compound  space group  functional  result
Y2CoPtSi4  Amm2  r2SCAN  ρ × λ (worst axis) 40.7 ×10⁻¹⁶ Ω m²
SrCa2Zn6  P6/mmm  r2SCAN  ρ × λ (worst axis) 11.8 ×10⁻¹⁶ Ω m²
YIrP  I4₁md, tetragonal  r2SCAN  ρ × λ (worst axis) 27.6 ×10⁻¹⁶ Ω m²
ordered RuTe₁.₅Se₀.₅  Pm, monoclinic  r2SCAN+rVV10  ρ × λ (worst axis) 118 ×10⁻¹⁶ Ω m²
Ba2GaAsN  P21/m  r2SCAN+rVV10  ρ × λ (worst axis) 130 ×10⁻¹⁶ Ω m²
ordered In₀.₂₅Ga₀.₅Al₀.₂₅  Pmmm, orthorhombic  r2SCAN  ρ × λ (worst axis) 8.06 ×10⁻¹⁶ Ω m²
Ba₂AgSn  P2₁/m, monoclinic  r2SCAN  ρ × λ (worst axis) 71.0 ×10⁻¹⁶ Ω m²
SrAuIn  Pnma, orthorhombic  r2SCAN  ρ × λ (worst axis) 36.2 ×10⁻¹⁶ Ω m²
Y5ScMg6  Cmmm  r2SCAN  ρ × λ (worst axis) 18.3 ×10⁻¹⁶ Ω m²; transport spin polarization -3 %
Ho₂OsGe₂  C2/m, monoclinic  r2SCAN  ρ × λ (worst axis) 44.7 ×10⁻¹⁶ Ω m²
Ba₃Mn₂WO₉  P-3m1, trigonal  r2SCAN+U  ρ × λ (worst axis) 723 ×10⁻¹⁶ Ω m²; transport spin polarization 100 %
Pd₃GaSn  P2₁/m, monoclinic  r2SCAN  ρ × λ (worst axis) 20.2 ×10⁻¹⁶ Ω m²
TiNb₂Au  P4mm, tetragonal  r2SCAN  ρ × λ (worst axis) 12.0 ×10⁻¹⁶ Ω m²
La4As2PS  P2/m  r2SCAN+rVV10  ρ × λ (worst axis) 30.9 ×10⁻¹⁶ Ω m²
VFe₁₄Co  Cmmm, orthorhombic  r2SCAN  ρ × λ (worst axis) 11.9 ×10⁻¹⁶ Ω m²; transport spin polarization 33 %
Ti6Fe5Cu  Immm  r2SCAN  ρ × λ (worst axis) 14.0 ×10⁻¹⁶ Ω m²; transport spin polarization 58 %
PuFeAl  C2/m  r2SCAN  ρ × λ (worst axis) 40.8 ×10⁻¹⁶ Ω m²; transport spin polarization -18 %
Ni2Ga2Si  P-3m1  r2SCAN  ρ × λ (worst axis) 19.2 ×10⁻¹⁶ Ω m²
Ca8PtIn2  C2/m  r2SCAN  ρ × λ (worst axis) 39.9 ×10⁻¹⁶ Ω m²
CaSnGe  P3m1, trigonal  r2SCAN  ρ × λ (worst axis) 163 ×10⁻¹⁶ Ω m²
Y₆CO₃N₂  C2/m, monoclinic  r2SCAN  ρ × λ (worst axis) 18.6 ×10⁻¹⁶ Ω m²
YMg₂Zn₁₀  Fmmm, orthorhombic  r2SCAN  ρ × λ (worst axis) 21.8 ×10⁻¹⁶ Ω m²
Co₂Ir  Cm, monoclinic  r2SCAN  ρ × λ (worst axis) 11.5 ×10⁻¹⁶ Ω m²; transport spin polarization 15 %
Mg₃HfIr₄  P4/mmm, tetragonal  r2SCAN  ρ × λ (worst axis) 11.3 ×10⁻¹⁶ Ω m²